Calculated properties

r2SCAN+rVV10 run on triclinic NaHoCl4 in #2 finished: volume of the conventional unit cell = 288.7 Å³, number of atoms in the cell = 12, volume per atom = 24.06 Å³
SevenNet-l3i5+D3(BJ) (machine-learned potential) run on trigonal MgCdBe2S4 in #156 finished: volume of the conventional unit cell = 147.4 Å³, number of atoms in the cell = 8, volume per atom = 18.42 Å³
r2SCAN+SOC run on AuInSTe in I212121 finished: volume of the conventional unit cell = 452.8 Å³, number of formula units Z = 4, volume per atom = 28.30 Å³
HSE06 run on tetragonal BaSrCa2Bi2O in #107 finished: volume of the conventional unit cell = 424.3 Å³, number of formula units Z = 2
rev-vdW-DF2 run on GaB7N8 in Imm2 finished: volume of the conventional unit cell = 312.6 Å³, number of atoms in the cell = 32
r2SCAN run on Y3Ag4Si4 in Immm finished: volume of the conventional unit cell = 436.3 Å³, number of formula units Z = 2
r2SCAN run on trigonal Ca6Ag2SbTe9 in #162 finished: volume of the conventional unit cell (Z = 1) = 559.1 Å³
r2SCAN run on rhombohedral CdCN2 in #166 finished: volume of the conventional unit cell (hexagonal axes) = 158.5 Å³, number of atoms in the cell = 12, volume per atom = 13.21 Å³
r2SCAN+rVV10 run on monoclinic AgIn2SbTe2 in #8 finished: volume of the conventional unit cell = 407.9 Å³, number of atoms in the cell = 12
r2SCAN run on triclinic Zr10ON10 in #1 finished: volume of the conventional unit cell (Z = 3) = 778.7 Å³
PBEsol run on B3 ZnO finished: volume of the conventional unit cell (Z = 4) = 94.26 Å³
r2SCAN run on Cr3Si-type V3Pt finished: volume of the conventional unit cell = 109.8 Å³, number of atoms in the cell = 8, volume per atom = 13.72 Å³
AM05 run on orthorhombic LaInOSe2 in #39 finished: volume of the conventional unit cell (Z = 4) = 452.3 Å³, volume per atom = 22.61 Å³
r2SCAN run on trigonal MgHg3S2Te2 in #156 finished: volume of the conventional unit cell = 238.1 Å³, number of formula units Z = 1
PBEsol run on tetragonal Ag2AlBO4 in #82 finished: volume of the conventional unit cell (16 atoms) = 172.9 Å³, volume per atom = 10.81 Å³
r2SCAN run on tetragonal Cs2KMg2H7 in #139 finished: volume of the conventional unit cell = 397.0 Å³, number of atoms in the cell = 24, volume per atom = 16.54 Å³
MS2 run on ZrAu in P4/nmm finished: volume of the conventional unit cell (4 atoms) = 78.05 Å³
r2SCAN run on orthorhombic MnNi3Pt4 in #51 finished: volume of the conventional unit cell (Z = 2) = 216.6 Å³, volume per atom = 13.54 Å³
r2SCAN run on tetragonal Th2MgZnAs2N2 in #115 finished: volume of the conventional unit cell (8 atoms) = 156.2 Å³, volume per atom = 19.52 Å³
r2SCAN run on Rb3Bi2SbF12 in Pna21 finished: volume of the conventional unit cell = 1215 Å³, number of formula units Z = 4
PBEsol run on tetragonal KLaHf2S6 in #123 finished: volume of the conventional unit cell (Z = 1) = 235.0 Å³
r2SCAN+D4 run on tetragonal CaCu2SiS4 in #121 finished: volume of the conventional unit cell (16 atoms) = 308.4 Å³
r2SCAN run on rhombohedral Na16Hg3Te8 in #166 finished: volume of the conventional unit cell (hexagonal axes, Z = 3) = 2432 Å³
TPSS run on InAl2BP4 in P3m1 finished: volume of the conventional unit cell = 157.9 Å³, number of atoms in the cell = 8, volume per atom = 19.74 Å³